DFT results

defect chalcopyrite Ga2S4Zn, free carriers (electrons) by HSE06+SOC => highest power factor over relaxation time (with a coefficient of at least 100 microvolt per K, 300 K) 2.0 ×10¹⁰ W/(m K² s), highest power factor over relaxation time (with a coefficient of at least 100 microvolt per K, 600 K) 5.5 ×10¹⁰ W/(m K² s), highest power factor over relaxation time (with a coefficient of at least 100 microvolt per K, 900 K) 14 ×10¹⁰ W/(m K² s)
C16H13ClFN3O2S in P-1 by r²SCAN+rVV10 => mean electron mass 5.80 m_e
AgCu2NbSe4 in P-42m by r²SCAN+rVV10 => mean on site force constant (Ag) 68 N/m, mean on site force constant (Cu) 89 N/m, mean on site force constant (Nb) 333 N/m, mean on site force constant (Se) 146 N/m
Al3As3In4P4 in R3m by HSE => calculated smallest direct gap 1.568 eV